Computed values

1. BiCuNiS₃ (space group P2₁2₁2₁): r2SCAN meta-GGA (remark: without LO-TO splitting) highest optical phonon frequency at Γ 354 cm-1
2. WZnAl2 (space group I-4m2), at 10 GPa: HSE06 hybrid DFT (remark: without LO-TO splitting) highest optical phonon frequency at Γ 394 cm-1